Within r²SCAN, a (110)-oriented surface of IrBiBa2O6 (P-1, no. 2) (outermost layer 2 O, subsurface BiIr and, on the other side, outermost layer O, subsurface 2 Ba) is found to have a surface energy averaged over both terminations of 0.79 J m-2 and a directionally averaged mean tensile surface stress f of 0.0 N/m.
Within r²SCAN, the (11-20) surface of LaMgPt (P-62m) (ending in half a plane of Mg over 2 Mg and, on the other side, ending in half a plane of Mg over 2 La) is found to have a surface energy averaged over both terminations of 0.98 J m-2 and a directionally averaged mean tensile surface stress f of 1.3 N/m.